First-principles data

orthorhombic CuSO4 (Pmn21) by PBE (remark: another spin order may be lower) → net moment per formula unit 0.55 μB
triclinic SbAs3S6 (P1) by r²SCAN+D4 → net moment per formula unit 0.00 μB